Simulation summary

HSEsol+SOC gives silver copper oxide (AgCuO2) [Pmmm] (remark: doubtful: the run may have ended in a false, metastable or unconverged electronic or spin state) a DOS within ~0.2 eV of E_F of 0.345 states/eV per atom and an average electron speed at the Fermi level of 3.236 10⁵ m/s.